Computed values

Q: What does DFT (r2SCAN) give for Ta2WCN2 in Amm2, #38?
A: The conventional cell volume is 128.2 Å³ and the number of formula units Z is 2.